At the DFT-r2SCAN level, Sc3AsP (space group Pmmn) shows a resistivity times mean free path along worst axis of 43.2 ×10⁻¹⁶ Ω m². According to DFT-r2SCAN, orthorhombic In₄Pd₂MgBa (space group Amm2, orthorhombic) has a resistivity times mean free path along worst axis of 30.2 ×10⁻¹⁶ Ω m². At the DFT-r2SCAN level, monoclinic Ir₃Ru₂La₈ (space group C2/m, monoclinic) shows a resistivity times mean free path along worst axis of 45.2 ×10⁻¹⁶ Ω m². According to DFT-r2SCAN, LaSnGe (space group Cmcm) has a resistivity times mean free path along worst axis of 35.7 ×10⁻¹⁶ Ω m². At the DFT-r2SCAN level, tetragonal Al₃MoSc₄ (space group I4/mmm, tetragonal) shows a resistivity times mean free path along worst axis of 27.1 ×10⁻¹⁶ Ω m². According to DFT-r2SCAN, monoclinic SnPd₈Mn₂ (space group C2/m, monoclinic) has a resistivity times mean free path along worst axis of 23.2 ×10⁻¹⁶ Ω m². At the DFT-r2SCAN level, tetragonal PdIr₂Zr (space group P4/mmm, tetragonal) shows a resistivity times mean free path along worst axis of 11.2 ×10⁻¹⁶ Ω m². According to DFT-r2SCAN, monoclinic In₂Pt₃Mg (space group P2/m, monoclinic) has a resistivity times mean free path along worst axis of 22.1 ×10⁻¹⁶ Ω m². According to r2SCAN+rVV10, trigonal Ir₂InTe₃ (space group P-3m1, trigonal) has a resistivity times mean free path along worst axis of 29.1 ×10⁻¹⁶ Ω m². At the DFT-r2SCAN level, monoclinic Au₂PtPd₂ (space group C2/m, monoclinic) shows a resistivity times mean free path along worst axis of 12.3 ×10⁻¹⁶ Ω m² and a spin polarisation of current of -2 %. At the DFT-r2SCAN level, hexagonal TiHfSbP (space group P6₃mc, hexagonal) shows a resistivity times mean free path along worst axis of 51.5 ×10⁻¹⁶ Ω m². According to DFT-r2SCAN, orthorhombic IrZr₃N (space group Cmcm, orthorhombic) has a resistivity times mean free path along worst axis of 26.3 ×10⁻¹⁶ Ω m². At the DFT-r2SCAN level, orthorhombic Pd₅Si (space group Cmcm, orthorhombic) shows a resistivity times mean free path along worst axis of 15.6 ×10⁻¹⁶ Ω m². At the DFT-r2SCAN level, tetragonal InCrSc₂C (space group P4/mmm, tetragonal) shows a resistivity times mean free path along worst axis of 22.6 ×10⁻¹⁶ Ω m². According to DFT-r2SCAN, ScHfRuZn (space group P4mm) has a resistivity times mean free path along worst axis of 18.1 ×10⁻¹⁶ Ω m². At the DFT-r2SCAN level, orthorhombic RuTiSb (space group Pnma, orthorhombic) shows a resistivity times mean free path along worst axis of 20.8 ×10⁻¹⁶ Ω m².